optB86b-vdW run on rhombohedral CoMn2VO6 (R3, rhombohedral) (remark: doubtful) finished: total spin moment = 0.00 μB per formula unit
r²SCAN run on monoclinic CaTiF5 (C2/c, monoclinic) (remark: the magnetic order is undecided) finished: net magnetic moment = 1.00 μB per formula unit